Simulation summary

According to PET-MAD, by thermodynamic integration, ScRhP (P-62m, #189) has a melting temperature Tm calculated with a foundation potential of 2109 K, a ΔH_fus (uMLIP) of 111.3 kJ/mol and a solid-to-liquid volume change predicted by a foundation-model potential of 11.6 %.
At the PET-OMat, by thermodynamic integration level, CaNi3Al2 (P6/mmm) shows a melting temperature Tm calculated with a foundation potential of 1201 K, a ΔH_fus (uMLIP) of 106.8 kJ/mol and a solid-to-liquid volume change predicted by a foundation-model potential of 4.9 %.